First-principles data

Q: What does r2SCAN give for Y7LuO12 (space group I2_12_12_1)?
A: The electron effective mass along a is 0.56 m0, the electron effective mass along b is 0.56 m0 and the effective mass of electrons along the crystallographic c axis is 0.57 m0.